| Formula | Symmetry | Case | Theory | Remark | Result | lab value |
|---|---|---|---|---|---|---|
| MgScNO | Pmma | - | HSE06+BSE | - | binding energy E_bind of the lowest momentum-direct exciton 0.427 eV; excitation energy of the lowest-lying bright excitonic state 3.117 eV; refractive index at 589 nm including excitonic effects 2.268 | - |
| NaCaAs | F-43m | on the lattice of NaCaP | HSE06+BSE | - | binding energy E_bind of the lowest momentum-direct exciton 0.299 eV | - |
| lithium peroxide | P4_2/mnm | at 10 GPa | HSE06+BSE | - | binding energy E_bind of the lowest momentum-direct exciton 3.755 eV | - |
| RbMgAs3O6 | R3 | - | HSE06+BSE | - | binding energy E_bind of the lowest momentum-direct exciton 0.891 eV; excitation energy of the lowest-lying bright excitonic state 4.107 eV; refractive index at 589 nm including excitonic effects 1.941 | - |
| reidite (ZrSiO4) | I41/a | at 4 GPa | HSE06+BSE | - | binding energy E_bind of the lowest momentum-direct exciton 0.782 eV; excitation energy of the lowest-lying bright excitonic state 5.417 eV; strong-absorption onset (α = 10 μm⁻¹) 5.285 eV; spectral reflectance at 589 nm 12.72 %; real refractive index (589 nm) 2.109 | ZrSiO4 (zircon, I41/amd) at ambient pressure: refractive index = 1.97 (approximate mean index) |
| polar orthorhombic hafnia | Pca2_1 | +3.6% shear strain between [100] and [010] | HSE06+BSE | - | binding energy E_bind of the lowest momentum-direct exciton 0.587 eV; excitation energy of the lowest-lying bright excitonic state 5.657 eV; refractive index at 589 nm including excitonic effects 2.255 | unstrained HfO2 (phase not stated): refractive index = 1.95 (infrared) |
| Sc2ZnO4 | R3m | at 8 GPa | HSE06+BSE | - | binding energy E_bind of the lowest momentum-direct exciton 0.408 eV; excitation energy of the lowest-lying bright excitonic state 4.501 eV; refractive index at 589 nm including excitonic effects 2.099 | - |
| C4F6 | R-3m | at 4.5 GPa | HSE06+BSE | - | binding energy E_bind of the lowest momentum-direct exciton 4.557 eV; excitation energy of the lowest-lying bright excitonic state 6.147 eV; refractive index at 589 nm including excitonic effects 1.554 | - |
| PbCdF4 | P4/mmm | at 15 GPa | HSE06+BSE | - | binding energy E_bind of the lowest momentum-direct exciton 0.539 eV; excitation energy of the lowest-lying bright excitonic state 4.790 eV; refractive index at 589 nm including excitonic effects 1.905 | - |
| magnesium orthovanadate | R-3m | - | HSE06+BSE | - | binding energy E_bind of the lowest momentum-direct exciton 2.057 eV; excitation energy of the lowest-lying bright excitonic state 3.070 eV; refractive index at 589 nm including excitonic effects 2.004 | - |
| Ba2CN2F2 | P-3m1 | on the lattice of Sr2CN2F2 | HSE06+BSE | - | binding energy E_bind of the lowest momentum-direct exciton 1.262 eV; excitation energy of the lowest-lying bright excitonic state 4.877 eV; refractive index at 589 nm including excitonic effects 1.787 | - |
| CaMg2P2O8 | P-3 | - | HSE06+BSE | - | binding energy E_bind of the lowest momentum-direct exciton 1.135 eV; excitation energy of the lowest-lying bright excitonic state 5.673 eV; refractive index at 589 nm including excitonic effects 1.643 | - |
| Ca2MoSeO8 | I-4 | +5.4% shear strain between [110] and [001] | HSE06+BSE | - | binding energy E_bind of the lowest momentum-direct exciton 2.037 eV; excitation energy of the lowest-lying bright excitonic state 4.813 eV; refractive index at 589 nm including excitonic effects 1.980 | - |
| strontium hexafluoroplumbate | Fm-3m | - | HSE06+BSE | - | binding energy E_bind of the lowest momentum-direct exciton 3.347 eV; excitation energy of the lowest-lying bright excitonic state 3.396 eV; refractive index at 589 nm including excitonic effects 1.511 | - |
| Sr2BaAsPO8 | R3m | - | HSE06+BSE | - | binding energy E_bind of the lowest momentum-direct exciton 1.324 eV; excitation energy of the lowest-lying bright excitonic state 5.763 eV; strong-absorption onset (α = 10 μm⁻¹) 5.640 eV; spectral reflectance at 589 nm 8.285 %; real refractive index (589 nm) 1.808 | - |
| AuSbO4 | C2/c | - | HSE06+BSE | - | binding energy E_bind of the lowest momentum-direct exciton 1.886 eV; excitation energy of the lowest-lying bright excitonic state 3.096 eV | - |
| carbon diselenide | Cmce | - | G0W0+BSE | - | binding energy E_bind of the lowest momentum-direct exciton 2.086 eV; excitation energy of the lowest-lying bright excitonic state 4.144 eV; refractive index at 589 nm including excitonic effects 1.962 | - |
| ferruccite (sodium fluoroborate) | - | at 1.5 GPa | HSE06+BSE | - | binding energy E_bind of the lowest momentum-direct exciton 2.312 eV; excitation energy of the lowest-lying bright excitonic state 8.696 eV; refractive index at 589 nm including excitonic effects 1.364 | NaBF4 (orthorhombic, Cmcm) at ambient pressure: refractive index = 1.3068 (at 589 nm, greatest principal value) |
| Na2Hf2O5 | C2/m | +1.5% uniaxial strain along [100], other dimensions held | HSE06+BSE | - | binding energy E_bind of the lowest momentum-direct exciton 0.713 eV; excitation energy of the lowest-lying bright excitonic state 4.334 eV; refractive index at 589 nm including excitonic effects 1.830 | - |
| MgMnTeO6 | P312 | - | HSE06+BSE | not the ground state | binding energy E_bind of the lowest momentum-direct exciton 1.683 eV; excitation energy of the lowest-lying bright excitonic state 3.433 eV | - |
| zircon-type scandium vanadate | - | -1.2% uniaxial strain along [001] | HSE06+BSE | - | binding energy E_bind of the lowest momentum-direct exciton 0.533 eV; spectral reflectance at 589 nm 15.46 %; real refractive index (589 nm) 2.296 | - |
| Sn2HfF8 | C2/m | - | G0W0+BSE | - | binding energy E_bind of the lowest momentum-direct exciton 1.176 eV; refractive index at 589 nm including excitonic effects 1.732 | - |
| CaC2N2Se2 | C2/c | +3.6% uniaxial strain along [010] | HSE06+BSE | - | binding energy E_bind of the lowest momentum-direct exciton 1.039 eV; refractive index at 589 nm including excitonic effects 2.188 | - |
| tetragonal lanthanum vanadate | I4_1/amd | +2% uniaxial strain along [100], other dimensions held | HSE06+BSE | doubtful | binding energy E_bind of the lowest momentum-direct exciton 1.140 eV; excitation energy of the lowest-lying bright excitonic state 3.916 eV; refractive index at 589 nm including excitonic effects 2.105 | - |